Computed values

formula & symmetry & method & energy above the convex hull [meV/atom] & atomization energy per atom [eV atom⁻¹] & total DOS at the Fermi energy [per eV per atom] & bare electronic specific heat coefficient γ [mJ/(mol K²)] & ρ_calc [g cm⁻³] \\
\hline
ordered CaAg2In0.5Al1.5 & No. 115 & r²SCAN & 82 & 3.13 & 0.42 & 5.00 & 5.46 \\